| Crystal | Symmetry | Functional | Remark | Result |
|---|---|---|---|---|
| Ta2NbN3 | P-62c | DFT-PBEsol | - | cell volume (12 atoms) 134.8 Å³ |
| antifluorite Rb2Te | - | DFT-PBE | - | cell volume (Z = 4) 635.5 Å³ |
| Ga3InS6 | R3 | DFT-PBEsol | - | cell volume (hexagonal axes) 567.2 Å³; number of atoms in the cell 30 |
| Zr2Co2Cu | P4/mbm | PET-OMat-S (machine-learned potential) | - | cell volume (10 atoms) 155.4 Å³; volume per atom 15.54 Å³ |
| Fe3Si | I4/mmm | DFT (r2SCAN) | - | cell volume (16 atoms) 184.6 Å³ |
| Mn3PtN | P-4m2 | DFT (LDA) | - | cell volume 52.91 Å³; number of atoms in the cell 5 |
| RbMn2S2 | I4/mmm | DFT-PBE | - | cell volume 210.2 Å³; number of formula units Z 2; volume per atom 21.02 Å³ |
| Y3Sc2InN6 | P2/m | DFT-PBEsol | - | cell volume (12 atoms) 156.8 Å³ |
| beta-ZrSi | - | PET-MAD-S 1.6 (machine-learned potential) | - | cell volume 141.5 Å³; number of atoms in the cell 8 |
| Mn4CoCSb4 | I4/m | DFT (r2SCAN) | - | cell volume 383.2 Å³; number of atoms in the cell 20; volume per atom 19.16 Å³ |
| Rb2TeAt6 | I4/m | DFT (r2SCAN) | - | cell volume 861.7 Å³; number of atoms in the cell 18 |
| C2SiGe3 | Cm | DFT-PBEsol | - | cell volume (12 atoms) 173.8 Å³; volume per atom 14.48 Å³ |
| SO2 | P2_12_12_1 | r²SCAN+D3(BJ)-ATM | - | cell volume (Z = 4) 208.3 Å³; volume per atom 17.36 Å³ |
| CaI2·4H2O | P21/c | r²SCAN+rVV10 | - | cell volume (Z = 2) 450.0 Å³ |
| Au3In3S3TeSe2 | Cm | GAM | doubtful: this method may have relaxed the cell to another structure than the given one | cell volume (Z = 2) 745.2 Å³ |
| Ba2ScSbO6 | Fm-3m | DFT (r2SCAN) | - | cell volume (40 atoms) 555.6 Å³ |
| ordered FrBr0.25Cl0.75 | Cmmm | r²SCAN+rVV10 | - | cell volume 729.6 Å³; number of atoms in the cell 16 |
| Sn3CdO4 | C2/m | rev-vdW-DF2 | - | cell volume 528.7 Å³; number of formula units Z 4 |
| Ba5Ag2P | C2/c | DFT (r2SCAN) | - | cell volume (32 atoms) 1411 Å³ |
| In | I4/mmm | DFT (r2SCAN) | - | cell volume 52.57 Å³; number of atoms in the cell 2; volume per atom 26.28 Å³ |
| Hg4Bi7Sb | P3m1 | DFT (r2SCAN) | - | cell volume (Z = 1) 399.9 Å³ |
| VNi | Amm2 | MEAM (force field) | - | cell volume (Z = 6) 150.9 Å³; volume per atom 12.58 Å³ |
| MgLa2O4 | I4/mmm | MACE-MPA-0 (machine-learned potential) | - | cell volume (Z = 2) 192.8 Å³ |
| HoCo4B4 | P4_2/nmc | DFT-PBE | - | cell volume (18 atoms) 173.7 Å³; volume per atom 9.650 Å³ |
| monoclinic Ga2O3 | - | GFN1-xTB (tight binding) | - | cell volume 223.7 Å³; number of formula units Z 4 |
| Cu3BiTe4 | Fmm2 | PET-OMAD-S (machine-learned potential) | - | cell volume (Z = 4) 896.5 Å³ |
| WO3 | P4/nmm | rev-vdW-DF2 | - | cell volume 111.1 Å³; number of formula units Z 2 |
| MnFe | P4/mmm | DFT (r2SCAN) | doubtful | cell volume 20.36 Å³; number of formula units Z 1; volume per atom 10.18 Å³ |
| CuAg3I4 | P-43m | GFN1-xTB (tight binding) | - | cell volume (Z = 1) 274.2 Å³ |
| LaBiAl2O6 | R32 | DFT (r2SCAN) | - | cell volume (hexagonal axes) 325.2 Å³; number of atoms in the cell 30; volume per atom 10.84 Å³ |
| As2Po2Te | R-3m | r²SCAN+rVV10 | - | cell volume (hexagonal axes) 441.1 Å³; number of formula units Z 3 |
| AgAu5Cu | Imm2 | DFT-PBEsol | - | cell volume (Z = 2) 227.2 Å³ |